{"formula": "Mg3BeTe2S2", "sg": "Cm", "xc": "r2SCAN", "mean nearest-neighbour distance of Te [Å]": 2.453, "mean nearest-neighbour distance of S [Å]": 2.369}